{"compound": "ZnInAsSe", "space_group": "R3m", "method": "AMSET (on r2SCAN's bands)", "electron mobility in the cell [cm² V⁻¹ s⁻¹]": 1577.7, "hole mobility in the cell [cm² V⁻¹ s⁻¹]": 193.6}